Compound & Symmetry & System & Theory & Remark & Result \\
\hline
MgCu2WN4 & I-42m & [100] axis strained uniaxially by -3% & r2SCAN & - & lattice constant c 9.057 Å; density 6.811 g/cm³; mean distance to the nearest neighbour 1.929 Å; shortest distance from N to its first shell of neighbours 1.878 Å; longest distance from N to its first shell of neighbours 2.053 Å; mean transverse strain 1.276 % \\
Ge3AsP2 & C2/m & temperature: 300 K & r2SCAN+rVV10 & - & frequency below which heat is carried in 100 nm grains (50%) 79 cm-1; frequency below which heat is carried in 100 nm grains (90%) 144 cm-1 \\
In2Si2O7 & Fd-3m & substitutional W impurity at the In site, 1 out of 8 & LDA & doubtful: it includes the strain energy of another functional's geometry & substitution energy 2.28 eV \\
Mg2Ag3Ga4 & C2/m & - & r2SCAN & - & reflectance (450 nm) 76 %; reflectance (550 nm) 75 %; reflectance (633 nm) 78 %; reflectance (650 nm) 78 % \\
Y2O3(110) [Ia-3] covered by RuAl(110) [Pm-3m] & - & - & r2SCAN+rVV10 & this method failed a lab check: work of separation & work of separation 1.37 J/m² \\
BaMnSe2 & P21/c & - & r2SCAN+rVV10 & - & calculated least direct gap 2.51 eV \\
ordered MgGa4.5Al0.5 & P4/mmm & - & r2SCAN & - & density of states within about 0.4 eV of the Fermi level 0.354 states/eV per atom \\
CaTiO3 & R-3 & - & r2SCAN & - & elastic constant (C11) 281 GPa; elastic constant (C12) 135 GPa; elastic constant (C13) 83.8 GPa; elastic constant (C33) 215 GPa; elastic constant (C44) 61.6 GPa; elastic constant (C14) 7.3 GPa \\